First-principles data

## Ba4Zr(PO4)4 (R-3m)
r²SCAN results
cell volume V (hexagonal axes): 1100 Å³
number of formula units Z: 3

## Sr10(AsO4)6(O2) (P-3)
r²SCAN results
cell volume V: 636.7 Å³
number of formula units Z: 1